compound  space group  method  intrinsic resistivity at 300 K [μΩ cm]  experiment
tetragonal YScGe  P4/nmm  DFT (PBEsol)  81.3  -
CrB-type manganese monoboride  -  DFT (PBEsol)  19.0  MnB (Pnma): resistivity = 57 μΩ cm (293 K)
trigonal diiron silicide (Fe2Si)  P-3m1  DFT (PBEsol)  25.0  -
Sc6SiS5  C2/m  DFT (r2SCAN)  24.0  -
tetragonal LaAuZnGa2  I-4m2  DFT (PBEsol)  17.1  -
rhombohedral Ca3LaMg8  R3m  DFT (r2SCAN)  31.0  -
tetragonal Ir3Zn  P4/mmm  DFT (PBEsol)  7.6  -
Ta2Nb2C3  C2/m  DFT (PBEsol)  19.7  -
cubic MgPtTe  F-43m  DFT (r2SCAN)  44.4  -
TiRuPdPt  Pmmm  DFT (PBEsol)  19.2  -
hexagonal Ca3PtAl3Ge2  P-62m  DFT (r2SCAN)  30.0  -
orthorhombic FePt5  Cmmm  DFT (PBEsol)  14.0  -
tetragonal PtIn2  I4/mcm  DFT (PBEsol)  11.9  -
tetragonal TaCuPtPd  I-4m2  DFT (r2SCAN)  66.5  -
tetragonal Ag2Au3  I4/mmm  PBEsol + SOC  3.1  -
Ti4C3N  P4/mmm  DFT (r2SCAN)  15.7  -